Compound & Space group & System & Theory & Remark & Result \\
\hline
ordered BiSb$_{0.5}$As$_{0.5}$ & R3m & - & r2SCAN+rVV10 & - & distance between the nearest bismuth and arsenic atoms 2.82 Å; distance between the nearest bismuth and antimony atoms 2.94 Å \\
InRh & R$\bar{3}$m & - & optB88-vdW & - & electronic DOS in a window of about ±0.4 eV centered on the Fermi energy 0.542 states/eV per atom \\
Al$_3$Ni$_2$Y & P6/mmm & - & BLYP & - & atomic volume 17 Å3/atom \\
FrLiHgSe2 & I-4m2 & - & SCAN & - & orientationally averaged effective hole mass (harmonic average) 0.393 m0 \\
Fe$_8$Zn & I4/mmm & - & r2SCAN & - & single-crystal elastic constant C11 199 GPa; single-crystal elastic constant C12 161 GPa; single-crystal elastic constant C13 142 GPa; single-crystal elastic constant C33 188 GPa; single-crystal elastic constant C44 102 GPa; single-crystal elastic constant C66 93.4 GPa \\
GeO$_4$Ti & Cmmm & - & r2SCAN & - & slope of E$_g$ versus pressure 6.9 meV/GPa; calculated volume deformation potential of the band gap a$_V$ -1.64 eV; calculated derivative of the smallest direct gap with respect to ln V -1.64 eV; K 236 GPa \\
Cl$_2$O$_5$Sr$_3$W & Cmcm & - & r2SCAN & - & calculated lowest direct bandgap including spin-orbit interaction 4.00 eV \\
amorphous Sn73Hf27 oxide & - & - & r2SCAN+rVV10 & a learned potential made the glass & volumetric mass density 7.346 g/cc; Young modulus 137.358 GPa; cation coordination number (mean) 5.995; average bond distance 2.080 Å; formation energy E$_f$ -2.267 eV atom⁻¹ \\
Cr$_2$Na$_3$S$_6$Sb & C2/m & - & r2SCAN & - & distance between the nearest chromium and sulfur atoms 2.46 Å; distance between the nearest antimony and sulfur atoms 2.70 Å; distance between the nearest sodium and sulfur atoms 2.74 Å \\
O$_6$Pd$_2$Sr$_3$ & C2/c & at T = 600 K & r2SCAN & - & κ$_L$ ∥ a (within one 100 nm grain) 2.5 W/(m·K); intragrain lattice thermal conductivity along b for a grain size of 100 nm 1.6 W/(m·K); lattice contribution to the thermal conductivity along c within one grain of size 100 nm 2.5 W/(m·K) \\
Ca$_2$LaPt$_2$ & P2$_1$/m & - & r2SCAN & - & interband ε$_2$ at 0.5 eV 51; interband ε$_2$ at 0.75 eV 44; interband ε$_2$ at 1 eV 28; interband ε$_2$ at 1.25 eV 20; interband ε$_2$ at 1.5 eV 17; interband ε$_2$ at 2 eV 11 \\
NiTe (nickel(II) telluride) & R3m & (11$\bar{2}$0) slab, 20.7 Å thick film & r2SCAN+rVV10+SOC & - & electronic DOS in a window of about ±0.2 eV centered on the Fermi energy 0.517 states/eV per atom \\
CuNi$_3$Pd$_4$ & C2/m & - & r2SCAN & - & worst-axis resistivity scaling figure of merit ρ$_0$ × λ 12.2 ×10⁻¹⁶ Ω m²; spin polarization of the current 63 % \\
AuLiP$_2$ & Cc & - & r2SCAN & - & calculated widest band gap in the vicinity of the Fermi level 0.419 eV; calculated E$_{LUMO}$ − E$_{HOMO}$ 0.419 eV \\
Mg3Zn3Se5Te & P3m1 & - & LAK & - & m$_e$* 0.19 m0 \\
AgNa$_2$PaSe$_4$ & P2/m & - & r2SCAN+rVV10 & - & m$_e$* along b 4.3 m0; electron m* at 2° relative to [101] 12 m0 \\
Sc4RhIn3 & P4/mmm & - & r2SCAN & - & atomic volume 21 Å3/atom \\
CaNi$_5$P$_2$ & Immm & - & r2SCAN & - & single-crystal elastic constant C11 226 GPa; single-crystal elastic constant C12 96.5 GPa; single-crystal elastic constant C13 105 GPa; single-crystal elastic constant C22 324 GPa; single-crystal elastic constant C23 75.7 GPa; single-crystal elastic constant C33 231 GPa \\
B$_4$C$_3$Ni$_4$Y$_3$ & I4/mmm & (1 0 1) slab, top layer half a layer of Y, then Ni, B, C and Y & r2SCAN & - & Δz of surface Y (positive away from the slab center) -0.21 Å \\
In$_3$S$_6$Sc & I4$_1$/amd & - & r2SCAN & - & net spin moment 0.0 μB per atom \\
Be7SiB2C2 & Fd-3m & - & r2SCAN & - & bulk modulus 187 GPa \\
C$_{12}$H$_{13}$N$_3$O & P$\bar{1}$ & - & r2SCAN+rVV10 & - & single-crystal elastic constant C45 -0.1 GPa; single-crystal elastic constant C46 -2.0 GPa; single-crystal elastic constant C56 -1.0 GPa \\
film of body-centered tetragonal In(101) on tetragonal Ti$_2$N(210), coincidence cell 3 & - & - & r2SCAN+rVV10 & - & interface separation energy 2.58 J/m2; minimum distance across the interface d$_{min}$ 2.59 Å; work function of the film minus that of the substrate -0.0641 eV \\
Bi$_2$OSr$_4$ & I4/mmm & - & r2SCAN+rVV10 & - & electron effective mass in the ab plane 0.19 m0; electron m* (∥ c) 0.90 m0 \\